Computed values

When Li2WO4 (R-3) (at 300 K) is calculated with DFT-r2SCAN, the lattice thermal conductivity (a) is 3.0 W/(m K), the lattice thermal conductivity (b) is 3.0 W/(m K) and the lattice thermal conductivity (c) is 4.1 W/(m K).

When Eu4OBr6 (P6_3mc, #186) (at T = 300 K) is calculated with r2SCAN+rVV10, the lattice thermal conductivity is 0.65 W/(m K), the isotopically pure lattice thermal conductivity is 0.65 W/(m K), the lattice thermal conductivity in 100 nm grains is 0.55 W/(m K), the lattice thermal diffusivity is 0.45 mm²/s, the isochoric heat capacity is 1.44 MJ/(m³ K) and the heat capacity weighted anharmonic linewidth percent of frequency is 3.4.

When Bi2MnF12 (P1, #1) (at T = 300 K) is calculated with r2SCAN+U, the lattice thermal conductivity (a) is 0.98 W/(m K), the lattice thermal conductivity (b) is 0.56 W/(m K) and the lattice thermal conductivity (c) is 0.84 W/(m K).

We ran DFT-r2SCAN on Pr2Cu2O5 (Pbam) (at 300 K) and found that its lattice thermal conductivity (a) is 2.3 W/(m K), its lattice thermal conductivity (b) is 2.1 W/(m K) and its lattice thermal conductivity (c) is 3.7 W/(m K).

When BaLu2S4 (Pnma, #62) (at T = 600 K) is calculated with DFT-r2SCAN, the lattice thermal conductivity (a) is 1.5 W/(m K), the lattice thermal conductivity (b) is 2.6 W/(m K) and the lattice thermal conductivity (c) is 1.5 W/(m K).

When SrRuO3 (C2/m, #12) (at T = 300 K) is calculated with DFT-r2SCAN, the lattice thermal conductivity (a) is 6.5 W/(m K), the lattice thermal conductivity (b) is 17 W/(m K) and the lattice thermal conductivity (c) is 7.7 W/(m K). Experiment gives SrRuO3 (perovskite, Pnma) a thermal conductivity of 5.97 W/(m K).

When Ca3MgO4 (Cmmm, #65) (at T = 300 K) is calculated with DFT-r2SCAN, the lattice thermal conductivity (a) is 7.4 W/(m K), the lattice thermal conductivity (b) is 6.6 W/(m K) and the lattice thermal conductivity (c) is 7.4 W/(m K).

We ran DFT-r2SCAN on NaCaLaH6 (P3) (at 300 K) and found that its lattice thermal conductivity (a) is 1.1 W/(m K), its lattice thermal conductivity (b) is 1.1 W/(m K) and its lattice thermal conductivity (c) is 4.0 W/(m K).

When CuMn2CrO6 (P1) (at 600 K) is calculated with r2SCAN+U, the lattice thermal conductivity (a) is 6.0 W/(m K), the lattice thermal conductivity (b) is 5.9 W/(m K) and the lattice thermal conductivity (c) is 6.0 W/(m K).

We ran r2SCAN+U on MgFeTi4O10 (Amm2, #38) (at T = 300 K) and found that its lattice thermal conductivity is 7.6 W/(m K), its isotopically pure lattice thermal conductivity is 7.6 W/(m K), its lattice thermal conductivity in 100 nm grains is 4.8 W/(m K), its lattice thermal diffusivity is 2.8 mm²/s, its isochoric heat capacity is 2.68 MJ/(m³ K) and its heat capacity weighted anharmonic linewidth percent of frequency is 3.0.

When KAuSe2 (P4/mbm, #127) (at T = 600 K) is calculated with r2SCAN+rVV10, the lattice thermal conductivity (a) is 0.43 W/(m K), the lattice thermal conductivity (b) is 0.43 W/(m K) and the lattice thermal conductivity (c) is 3.5 W/(m K).

When Sr3AlP3 (Cmce, #64) (at T = 600 K) is calculated with r2SCAN+rVV10, the lattice thermal conductivity is 1.4 W/(m K), the isotopically pure lattice thermal conductivity is 1.4 W/(m K), the lattice thermal conductivity in 100 nm grains is 1.0 W/(m K), the lattice thermal diffusivity is 0.88 mm²/s, the isochoric heat capacity is 1.53 MJ/(m³ K) and the heat capacity weighted anharmonic linewidth percent of frequency is 4.5.